First-principles data

## Fe6CoSi (space group P4/mmm, No. 123), (1 0 1) facet, top layer a half layer of Fe, then CoSi
r2SCAN meta-GGA results
electron work function: 4.32 eV

## Ba2SrB18 (space group P4/mmm, No. 123), (0 0 1) facet, top layer Ba, then B, 4 B, B and Sr
r2SCAN meta-GGA results
electron work function: 2.07 eV

## delta-VN, (2 1 0) facet, top layer VN, then VN
r2SCAN meta-GGA results
electron work function: 3.66 eV
expt.: VN (Fm-3m): work function = 3.56 eV

## CaCdSn (space group P-62m, No. 189), (11-21) facet, top layer 2 Sn, then 2 Ca
r2SCAN meta-GGA results
electron work function: 4.15 eV

## antiperovskite Sr3SnO (space group Pm-3m, No. 221), (1 1 1) facet, top layer O, then Sr3Sn
r²SCAN+rVV10 results
electron work function: 3.69 eV

## NiB (space group I41/amd, No. 141), (0 0 1) facet, top layer Ni, then B
r2SCAN meta-GGA results
electron work function: 5.15 eV

## NbSn2 (space group Fddd, No. 70), (0 1 0) facet, top layer Sn, then Nb2Sn2
r2SCAN meta-GGA results
electron work function: 4.07 eV

## TiVMo2N4 (space group P3m1, No. 156), (11-20) facet, t_film = 7.0 Å
DFT (PBEsol) results
electron work function: 3.85 eV

## CaAu2Si2, (100) slab, approximately 11 Å thick, with Cu on the outermost Au sites
r2SCAN meta-GGA results
electron work function: 4.14 eV

## Mn5Co6Ga (space group Cmmm, No. 65), (0 1 0) facet, top layer Mn2Co2, then Mn2Co2
r2SCAN meta-GGA results
electron work function: 4.35 eV

## CaYAu2Ga4 (space group Amm2, No. 38), (0 0 1) facet, top layer Y, then 2 Ga
r2SCAN meta-GGA results
electron work function: 3.44 eV

## FeTe2 (space group Pa-3), (210) surface
r²SCAN+rVV10 results
electron work function: 5.02 eV